DFT results

rigid-ion Morse (force field) gives 2H-CuAlO2 (space group P63/mmc) a unit cell volume of 78.71 Å³ and a number of formula units Z of 2.
HSE06 predicts that EuAl2GaSi (space group I4mm, tetragonal) has a unit cell volume of 199.4 Å³ and a number of atoms in the cell of 10.